Calculated properties

* B2 PdAl: r2SCAN meta-GGA magnetic moment 0.00 μB per formula unit
* TbAl2Si2 in P-3m1: GGA-PBEsol (remark: other calculations of this phase find no net moment) magnetic moment 5.80 μB per formula unit
* rock salt NaBr: GGA-PBE magnetic moment 0.00 μB per formula unit
* monoclinic Ca₁₁Fe₂N₁₀ in Cm: r2SCAN meta-GGA (remark: the magnetic order is undecided) magnetic moment 0.00 μB per formula unit
* tetragonal Pt₅Mn in P4/mmm: GGA-PBEsol (remark: not the ground state) magnetic moment 3.48 μB per formula unit
* YCoO3 in Pnma: r²SCAN+rVV10 magnetic moment 0.00 μB per formula unit
* triclinic FeSi₄P₄ in P1: r2SCAN meta-GGA magnetic moment 0.00 μB per formula unit
* tetragonal HfBi in P4/nmm: r2SCAN meta-GGA magnetic moment 0.00 μB per formula unit
* rhombohedral LiNbN₂ in R-3m: r2SCAN meta-GGA magnetic moment 0.00 μB per formula unit
* tetragonal Zn₃Se₂Cl₂ in P-4m2: HSE06 hybrid DFT magnetic moment 0.00 μB per formula unit
* Mg3Ni7B2 in R-3m: r2SCAN meta-GGA magnetic moment 0.00 μB per formula unit
* 2H-GaS: r²SCAN+rVV10 magnetic moment 0.00 μB per formula unit
* orthorhombic Rb₂LiRhBr₆ in Pnnm: r²SCAN+rVV10 magnetic moment 0.00 μB per formula unit
* cubic TaBe₂ in Fd-3m: GGA-PBEsol magnetic moment 0.00 μB per formula unit
* tetragonal Ti₆Al₂N in I4/mmm: r2SCAN meta-GGA (remark: the magnetic order is undecided) magnetic moment 0.75 μB per formula unit
* monoclinic La₃ScGe₃ in Cc: r2SCAN meta-GGA (remark: the magnetic order is undecided) magnetic moment 0.50 μB per formula unit
* La2CoAgGa in P21/m: r2SCAN meta-GGA magnetic moment 0.79 μB per formula unit
* orthorhombic PtGeS in Pca2₁: r²SCAN+rVV10 magnetic moment 0.00 μB per formula unit
* Ru2PdPt6Pb in I4/mmm: r2SCAN meta-GGA (remark: the magnetic order is undecided) magnetic moment 1.44 μB per formula unit
* beta-BiFeO₃ in Pnma: r2SCAN meta-GGA magnetic moment 0.00 μB per formula unit
* trigonal HgSn₂Ge₁₂As₂ in P-3m1: r²SCAN+rVV10 magnetic moment 0.00 μB per formula unit
* Mn3SnGe2 in P6/mmm: r2SCAN meta-GGA magnetic moment 0.00 μB per formula unit
* orthorhombic CsNa₅S₃ in Amm2: r2SCAN meta-GGA magnetic moment 0.00 μB per formula unit
* monoclinic IrAg in P2/m: r2SCAN meta-GGA magnetic moment 0.00 μB per formula unit
* hexagonal ErZnSn in P6₃/mmc: PBEsol+U (remark: another spin order may be lower) magnetic moment 3.00 μB per formula unit
* rhombohedral FeCo₃Sb₁₂ in R-3: r2SCAN meta-GGA magnetic moment 0.00 μB per formula unit
* rhombohedral V₇W in R-3m: r2SCAN meta-GGA magnetic moment 0.00 μB per formula unit
* tetragonal FeCoPd₂As₂ in P-4m2: BLYP (remark: other calculations of this phase find no net moment) magnetic moment 0.89 μB per formula unit
* monoclinic Li₂ZnB₂O₅ in P2₁: HSE06 hybrid DFT magnetic moment 0.00 μB per formula unit
* tetragonal Ti₅Mn₄Co in P4/mmm: r²SCAN+rVV10 (remark: doubtful) magnetic moment 2.93 μB per formula unit
* trigonal BaMn₂Bi₂ in P-3m1: r2SCAN meta-GGA (remark: not the ground state) magnetic moment 9.91 μB per formula unit
* rhodochrosite (MnCO3) in R-3c: HSE06 hybrid DFT (remark: in its own antiferromagnetic order) magnetic moment 0.00 μB per formula unit